Formula & Symmetry & Functional & Remark & Result \\
\hline
AgCd$_{2}$GaS$_{4}$ & I$\bar{4}$2m & r2SCAN & signs depend on the cell's orientation & ionic contribution to the Pockels coefficient r$_{41}$ 1.48 pm/V; ionic contribution to the Pockels coefficient r$_{63}$ 1.40 pm/V \\
Zn$_{3}$BeO$_{4}$ & Pmn2$_{1}$ & r2SCAN & signs depend on the cell's orientation & ionic contribution to the Pockels coefficient r$_{33}$ -0.84 pm/V; ionic contribution to the Pockels coefficient r$_{13}$ 0.68 pm/V; ionic contribution to the Pockels coefficient r$_{23}$ 0.59 pm/V; ionic contribution to the Pockels coefficient r$_{42}$ 0.43 pm/V; ionic contribution to the Pockels coefficient r$_{51}$ 0.37 pm/V \\